Cmcm KCuO2(010) on Pm-3m BaSnO3(100) / r²SCAN+rVV10 / work of separation: 0.962 J/m² / shortest distance across: 2.22 Å / interface dipole: -3.37 eV
tetragonal Ba₂Pt₃CuGe₄ (P4̄m2) / DFT (r2SCAN) / electrons per atom (filled shells, Ba 5p): 6.0 / band centre from the Fermi level (filled shells, Ba 5p): -13.10 eV / electrons per atom (filled shells, Pt 5d): 9.0 / band centre from the Fermi level (filled shells, Pt 5d): -3.52 eV / electrons per atom (filled shells, Cu 3d): 9.7 / band centre from the Fermi level (filled shells, Cu 3d): -3.05 eV
glassy SnInSiGaOx (Sn:In:Si:Ga = 50:18:18:14) / r²SCAN+rVV10 (remark: a learned potential made the glass) / electronic dielectric constant: 3.79 / static dielectric constant: 12.3
cubic perovskite BaPaO₃ / DFT (r2SCAN) / energy of formation: -3.45 eV/atom
triclinic Y₄MgRh₃O₁₂ (P1̄) / hybrid DFT (HSE06) / sizes of the largest moments within atomic spheres (Rh): 0.50 μB
tetragonal Ba₂Ca₂Bi₂O (I4/mmm) / r²SCAN+rVV10 / bulk modulus: 42 GPa
P6₃/mmc Co (0001) covered by Fm3̄m Pt (111), fit 3 / r²SCAN+rVV10 / work of separation: 4.58 J/m² / shortest distance across: 2.42 Å / contact potential: 0.759 eV
orthorhombic CuSnSbS₄ (Imma), at 300 K / DFT (r2SCAN) / frequency below which heat is carried in 100 nm grains (50%): 43 cm-1 / frequency below which heat is carried in 100 nm grains (90%): 134 cm-1
monoclinic HfZrPt₂Sn₂ (Pm) / r²SCAN with spin–orbit coupling / r2SCAN gap with the coupling: 0.95 eV
monoclinic Ni₂MnTe₃ (P2₁/m) / DFT (r2SCAN) / energy of formation: -0.29 eV/atom
orthorhombic BaSnS₂ (Pmc2₁) / r²SCAN+rVV10 / field gradient Vzz (Ba): 5.44 ×10²¹ V/m² / field gradient's asymmetry (Ba): 0.90 / quadrupole coupling size (Ba): 31.1 MHz / highest NQR line (Ba): 17.5 MHz / field gradient Vzz (Sn): -22.5 ×10²¹ V/m² / field gradient's asymmetry (Sn): 0.16
Ca3SnGe2Te6 (P1) / PET-MAD-S 1.6 (machine-learned potential) / energy of formation: -1.01 eV/atom
orthorhombic WRu₂Pt (Amm2) / hybrid DFT (HSE06) / density of states within about 0.2 eV of the Fermi level: 0.441 states/eV per atom
rhombohedral CaLa₄Mg₂ (R3̄m) / DFT (r2SCAN) / interband ε2 (0.5 eV): 81 / interband ε2 (0.75 eV): 52 / interband ε2 (1 eV): 37 / interband ε2 (1.25 eV): 31 / interband ε2 (1.5 eV): 31 / interband ε2 (2 eV): 19
NbNiAl (I4mm) / DFT (r2SCAN) / quadrupole coupling size (Ni): 6.65 MHz / highest NQR line (Ni): 3.32 MHz / field gradient Vzz (Al): -0.80 ×10²¹ V/m² / field gradient's asymmetry (Al): 0.00 / quadrupole coupling size (Al): 2.83 MHz / highest NQR line (Al): 0.849 MHz
tetragonal ScPS (P4/nmm) / DFT (r2SCAN) / unscreened plasma energy of free electrons: 4.99 eV / least unscreened plasma energy over polarisations: 0.49 eV / lowest plasmon: 1.55 eV / width of clear window above plasmon: 0.00 eV / sunlight absorbed by an opaque piece: 49 % / daylight through a 10 nm film: 32 %
monoclinic LiCu₃Ru₂O₆ (C2/m) / r²SCAN shifted to the HSE06 gap / calculated onset above band gap: 0.10 eV / onset of direct absorption at 10 per μm: 1.71 eV / direct absorption at 589 nm: 36 per μm / efficiency of an ideal solar cell 0.5 μm thick by direct absorption: 28.0 %
LiBaAsF6 (P312) / DFT (r2SCAN) / field gradient Vzz (Li): -0.039 ×10²¹ V/m² / field gradient's asymmetry (Li): 0.00 / quadrupole coupling size (Li): 0.038 MHz / highest NQR line (Li): 0.019 MHz / field gradient Vzz (Ba): -6.81 ×10²¹ V/m² / field gradient's asymmetry (Ba): 0.00
cubic copper disulphide (Pa3̄) / r²SCAN+rVV10 / plasma frequency: 4.34 eV / rms Fermi velocity: 4.83 ×10⁵ m/s / resistivity times mean free path: 12.9 ×10⁻¹⁶ Ω m²
tetragonal Rb₂AuBr₇ (I4/mmm) / r²SCAN+rVV10 / energy above hull: 38 meV/atom / cohesive energy: 2.49 eV/atom / density: 4.40 g/cm³ / formation energy with spin-orbit coupling: -0.903 eV/atom
PrOBr (P4/nmm), Tb on Pr's site, in the growth that favours it most / r²SCAN+rVV10 with HSE06 band edges / formation energy with Fermi level at valence band top (charge 0): 0.18 eV
trigonal KNb₁₂C₆O₆ (P3̄1m) / DFT (r2SCAN) / density: 6.14 g/cm³ / energy above competing phases: 33 meV/atom / cohesive energy: 7.07 eV/atom / states at Fermi level: 0.23 per eV per atom
tetragonal Ca₂AuBi (P4/mmm) / hybrid DFT (HSE06) / calculated band gap: 0.00 eV
n = 2 Ruddlesden–Popper Ba₃Hf₂S₇ / r²SCAN+rVV10 shifted to the HSE06 gap / refractive index at 589 nm (across c): 2.85 / refractive index at 589 nm (along c): 2.83
orthorhombic Co₂NiRh₃ (Cmmm) / DFT (r2SCAN) / resistivity times mean free path along worst axis: 8.28 ×10⁻¹⁶ Ω m² / spin polarisation of current: 33 %
Rb2CdZnF6 (Fm-3m) / DFT-PBEsol (remark: without LO-TO splitting) / top optical phonon: 496 cm-1
NiGa2O4 (R3m) / r²SCAN+U / largest spin moment within a sphere: 1.67 μB
monoclinic NaCrZr₂F₁₁ (C2/m) / hybrid DFT (HSE06) / calculated band gap: 3.36 eV
Ag3(SeO4)F (P-43m) / r²SCAN with spin–orbit coupling (remark: The undoped crystal's own electrons and holes change the coefficient by 10 μV/K or more up to 10¹⁸ per cm³ at 600 K and up to 10²⁰ at 900 K, and the second set's often at heavier doping and lower temperature too. Those values, of which some even have their sign reversed, hang on the gap, and on giving electrons and holes the same relaxation time. r2SCAN usually makes a gap too narrow. HSE06 gives these bands a gap of 1.97 eV) / undoped conductivity over relaxation time (600 K): 0.020 ×10¹⁸ per Ω m s / undoped conductivity over relaxation time (900 K): 0.31 ×10¹⁸ per Ω m s
Cu2ZnSiSe4 (I-42m) / DFT (r2SCAN) / energy above hull: 6 meV/atom / cohesive energy: 3.49 eV/atom / density: 5.27 g/cm³; vs experiment: Cu2ZnSiSe4 (Pmn21): density = 5.25 g/cm³
orthorhombic Ca₂BiInS₅ (Cmc2₁), at 6 GPa / hybrid DFT (HSE06) / volume: 21.3 Å³/atom
SrCaCuSb2 (Cmc21) / r²SCAN+rVV10 / unscreened plasma energy of free electrons: 2.43 eV / least unscreened plasma energy over polarisations: 1.62 eV / lowest plasmon: 1.34 eV / width of clear window above plasmon: 0.00 eV / sunlight absorbed by an opaque piece: 66 % / daylight through a 10 nm film: 58 %